Computed values

Ge<sub>2</sub>NBr (space group Pmn2<sub>1</sub>), two-dimensional crystal, 1 monolayer
functional: DFT (LDA)
cleavage energy: 0.2 J/m²

HgZnTe2 (space group P-4m2), -4.5% uniaxial strain along [001]
functional: DFT-PBEsol
softest optical mode frequency at q = 0 (negative if unstable): 28.01 cm-1

Sc<sub>2</sub>AsTe (space group P6<sub>3</sub>/mmc)
functional: DFT-r2SCAN
phonon-limited resistivity at 300 K along the most conductive direction (r2SCAN): 18.57 μΩ-cm
ρ<sub>max</sub>/ρ<sub>min</sub> over crystal directions in r2SCAN: 9.23
phonon contribution to the resistivity at 77 K (Ziman formula, r2SCAN meta-GGA): 3.28 μΩ-cm
r2SCAN relative temperature coefficient of the electron-phonon resistivity, d(ln ρ)/dT, at 300 K: 0.38 % per K
r2SCAN Drude scattering time τ at 300 K: 17.3 fs
r2SCAN plasma frequency: 3.27 eV

ordered CaTe<sub>0.2</sub>Se<sub>0.8</sub> (space group I4/mmm)
functional: DFT-HSE06
calculated bandgap: 2.6 eV